First-principles data

We ran r2SCAN with HSE06 band edges on a chlorine vacancy in novgorodovaite (Ca₂(C₂O₄)Cl₂·2H₂O) (in equilibrium with the phases into which the crystal would decompose) (remark: further charges may be stable) and found that its defect formation energy at the valence band maximum (q = +1) is -1.28 eV. When MgHgS2 (R3m) is calculated with r2SCAN meta-GGA (remark: signs depend on the cell's orientation), the electronic contribution to the electro-optic coefficient r22 is -3.23 pm/V, the electronic contribution to the electro-optic coefficient r51 is -0.42 pm/V, the electronic contribution to the electro-optic coefficient r33 is 2.87 pm/V and the electronic contribution to the electro-optic coefficient r13 is -0.39 pm/V. We ran r2SCAN+D3(BJ) on ZrTaSnTe₆ (#156) and found that its minimum optical phonon frequency ω_min at the Γ point (imaginary modes negative) is 17.48 1/cm. When Gd₂Ti₄O₁₁ (#15) is calculated with r2SCAN shifted to the HSE06 gap, the 589 nm index of refraction with vibration direction approximately normal to (100) is 2.17, the refractive index nb at 589 nm is 2.24 and the n at 589 nm along the indicatrix axis 6° from the crystallographic c axis is 2.25. We ran r2SCAN meta-GGA on Ba₂Cu₄InGe₃ (#115) and found that its magnitude of CQ(In) is 184 MHz and its In NQR frequency ν_NQR (highest line) is 30.6 MHz. When Bi2AsN (P4/mmm) is calculated with HSE06 hybrid DFT, the D(E) averaged from about 0.2 eV below to about 0.2 eV above EF is 0.161 states/eV per atom. When Cs2OsI2Cl4 (I4/mmm) is calculated with r2SCAN+rVV10, the Os–Cl nearest-neighbor distance is 2.34 Å, the Os–I nearest-neighbor distance is 2.71 Å and the Cs–Cl nearest-neighbor distance is 3.70 Å. When Li₂V₃O₆ (#1) is calculated with r2SCAN+U, the mh* along [11̄1̄] is 2.1 mₑ and the hole effective mass at 21° from the normal to the bc plane is 12 mₑ. We ran r2SCAN+rVV10 on Ba₃P (#166) and found that its 5d-projected local density of states at the Fermi level per eV per barium atom is 0.16 and its 3p-projected local density of states at the Fermi level per eV per phosphorus atom is 0.017. When BaSrZn (#129) is calculated with r2SCAN+rVV10, the E_form is -0.1 eV atom⁻¹. When electrons in InSbTe3 (R3m) is calculated with HSE06 with spin–orbit coupling, the absolute Seebeck coefficient S(T = 600 K) at doping level N = 1e+18 cm⁻³ is -105 μV/K, the absolute Seebeck coefficient S(T = 600 K) at doping level N = 1e+19 cm⁻³ is -188 μV/K, the absolute Seebeck coefficient S(T = 600 K) at doping level N = 1e+20 cm⁻³ is -204 μV/K and the absolute Seebeck coefficient S(T = 600 K) at doping level N = 1e+21 cm⁻³ is -77 μV/K. We ran r2SCAN meta-GGA on D019 ZrNi₃ (#194) and found that its net magnetic moment μ is 0.0 μB/atom. When Sb₄O₂S₂TeSe (#2) (P-1 order with 67% unlike pairs) is calculated with r2SCAN+D3(BJ), the cell volume per atom is 24 Å³/atom. When V₅W₃O₂₀ (#1) is calculated with r2SCAN+U, the net magnetic moment μ is 0.1 μB/atom. When Hf4B2GeZn (P-6m2) is calculated with HSE06 hybrid DFT, the cell volume per atom is 18 Å³/atom. We ran r2SCAN+U on FeAs₂O₆ (#12) and found that its me* (DOS) is 0.36 mₑ, its conduction-band effective DOS at room temperature is 5.5e+18 cm⁻³, its energy separation to the next conduction band of the same spin is 1.25 eV, its mh* is 12 mₑ, its hole DOS mass mdh is 10 mₑ and its VB effective density of states at room temperature is 8.5e+20 cm⁻³.